DFT results

PBEsol+DMFT at 600 K with no U on the anions predicts that Fe₂Pt₂O₇ (P1̄, #2) has a threshold energy hν for an absorption coefficient of 5 per μm (insulator, DMFT) of 1.2 eV, a DMFT absorption coefficient at 633 nm of 17.0 per μm, a 633 nm optical reflectivity within DMFT of 29 %, a paramagnetic band gap in the DMFT optical calculation of 0.7 eV and a DMFT solar absorptance of a 200 nm film of 77 %.